{"formula": "MgPt(BO3)2", "sg": "R-3, rhombohedral", "case": "calculated at 300 K", "xc": "DFT (r2SCAN)", "a-axis lattice thermal conductivity [W/m-K]": 32, "lattice thermal conductivity along the b axis [W/m-K]": 32, "phonon thermal conductivity parallel to c [W/m-K]": 16}
{"formula": "Sr3Mg7Sn4", "sg": "C2/m", "case": "119Sn Mössbauer spectrum", "xc": "DFT (r2SCAN)", "⟨δ⟩ relative to CaSnO3 or SnO2 [mm/s]": 1.86}
{"formula": "Mn4Co5Zn", "sg": "P4/mmm, tetragonal", "xc": "DFT (r2SCAN)", "logarithmic derivative of the magnetic moment with respect to volume": 0.51, "B [GPa]": 186}
{"formula": "Sc4ZrCo", "sg": "P4/mmm", "xc": "r2SCAN + SOC", "spin magnetisation [T]": 0.09}
{"formula": "HfGeO4", "sg": "I41/a", "xc": "DFT (r2SCAN)", "electron effective mass m* [m0]": 0.78}
{"formula": "Fr2U3S6", "sg": "C2/m, monoclinic", "xc": "r2SCAN+rVV10", "spontaneous magnetization [T]": 0.26, "electron spin polarisation at εF [%]": 100}
{"formula": "Sc2CBi", "sg": "R-3m, rhombohedral", "xc": "DFT (r2SCAN)", "net magnetic moment μ [μB/atom]": 0.00}
{"formula": "NaCeIn2I6", "sg": "R3, rhombohedral", "xc": "r2SCAN+U", "number of electrons in occupied 5d states per Ce atom": 1.7, "number of electrons in occupied 4f states per Ce atom": 1.2, "cerium 4f band centre (filled states only, valence band top at zero) [eV]": -0.31, "number of electrons in occupied 5s states per In atom": 2.0, "indium 5s band centre (filled states only, valence band top at zero) [eV]": -2.54, "number of electrons in occupied 5p states per In atom": 0.9}